Crystal, Space group, System, Method, Linear specific heat coefficient γ [mJ/(mol K²)]
tetragonal Y5NiSe4, "I4/m, tetragonal", -, PBEsol+DMFT, 16.95
cubic TiAg, "Pm-3m, cubic", on the lattice of TiRu, PBEsol+DMFT, 11.712
orthorhombic TaVMn, "Imma, orthorhombic", -, PBEsol+DMFT, 11.277
monoclinic Mg3Y4Co2, "P2/m, monoclinic", -1.5% uniaxial strain along [100], PBEsol+DMFT, 22.068
triclinic Co3Pt6Ni2Pd, "P-1, triclinic", -, PBEsol+DMFT, 284.5
orthorhombic LaSmRh4Si4, "Cmmm, orthorhombic", -, PBEsol+DMFT, 13.43
orthorhombic Zr4NiPd3Bi4, "Fmm2, orthorhombic", -, PBEsol+DMFT, 23.22
hexagonal PdSn, "P63/mmc, hexagonal", "(10-10) face, 3.5 Å film", PBEsol+DMFT, 2.460